{"compound": "AlCrSnO6", "space_group": "P4_2nm", "system": "temperature: 600 K", "method": "r2SCAN+U", "median free path (heat carriers) [nm]": 13, "median speed (heat carriers) [km/s]": 4.0, "median lifetime (heat carriers) [ps]": 3.1}
{"compound": "LaCoSeO6", "space_group": "P312", "system": "(11-22) surface, ending in O over 2 O, from the bulk band edges", "method": "r2SCAN+U", "surface ionization energy [eV]": 6.4}